Simulation summary

Formula	Symmetry	Theory	Result
Ga	Cmcm	r²SCAN	elastic stiffness C44 32.6 GPa; elastic stiffness C55 4.8 GPa; elastic stiffness C66 42.0 GPa
Ni$_{2}$W	Immm	r²SCAN	elastic stiffness C44 176 GPa; elastic stiffness C55 61.7 GPa; elastic stiffness C66 159 GPa
AlCaIr$_{2}$Y	Imm2	r²SCAN	elastic stiffness C44 28.7 GPa; elastic stiffness C55 48.8 GPa; elastic stiffness C66 52.7 GPa
L12 MnZn3	Pm-3m	r²SCAN	elastic stiffness C11 152 GPa; elastic stiffness C12 67.6 GPa; elastic stiffness C44 75.4 GPa
quaternary Heusler VFeCoAl	F-43m	r²SCAN	elastic stiffness C11 318 GPa; elastic stiffness C12 113 GPa; elastic stiffness C44 142 GPa
C$_{7}$H$_{7}$NO$_{3}$S	P$\bar{1}$	r2SCAN+rVV10	elastic stiffness C44 5.4 GPa; elastic stiffness C55 12.0 GPa; elastic stiffness C66 6.8 GPa; elastic stiffness C14 2.2 GPa; elastic stiffness C15 2.5 GPa; elastic stiffness C16 6.3 GPa
La6Ge2PS3	C2/m	r2SCAN+rVV10	elastic stiffness C11 157 GPa; elastic stiffness C12 27.9 GPa; elastic stiffness C13 28.5 GPa; elastic stiffness C22 129 GPa; elastic stiffness C23 64.8 GPa; elastic stiffness C33 122 GPa
wurtzite-stannite Cu$_{2}$GeHgS$_{4}$	Pmn2$_{1}$	r²SCAN	elastic stiffness C11 117 GPa; elastic stiffness C12 59.1 GPa; elastic stiffness C13 48.7 GPa; elastic stiffness C22 111 GPa; elastic stiffness C23 45.8 GPa; elastic stiffness C33 146 GPa
Zr4AuN2	Cmcm, no. 63	r²SCAN	elastic stiffness C11 314 GPa; elastic stiffness C12 138 GPa; elastic stiffness C13 116 GPa; elastic stiffness C22 290 GPa; elastic stiffness C23 132 GPa; elastic stiffness C33 302 GPa
Au$_{3}$Pd$_{2}$Y$_{3}$	P$\bar{6}$2m	r²SCAN	elastic stiffness C11 150 GPa; elastic stiffness C12 85.9 GPa; elastic stiffness C13 76.2 GPa; elastic stiffness C33 123 GPa; elastic stiffness C44 38.3 GPa
GeLuNi	Pnma	r²SCAN	elastic stiffness C11 204 GPa; elastic stiffness C12 58.0 GPa; elastic stiffness C13 72.1 GPa; elastic stiffness C22 235 GPa; elastic stiffness C23 110 GPa; elastic stiffness C33 209 GPa
AlMgSc	P6$_{3}$/mmc	r²SCAN	elastic stiffness C11 142 GPa; elastic stiffness C12 37.0 GPa; elastic stiffness C13 30.8 GPa; elastic stiffness C33 122 GPa; elastic stiffness C44 53.0 GPa